First-principles data

Calculations on Mg<sub>4</sub>IrCu (P4/mmm, #123) with GGA-PBEsol yield a unit cell volume of 101.1 Å³, a number of atoms in the cell of 6 and a volume per atom of 16.85 Å³.
With r²SCAN, we obtain for Pt (Fm-3m) a unit cell volume (4 atoms) of 61.16 Å³.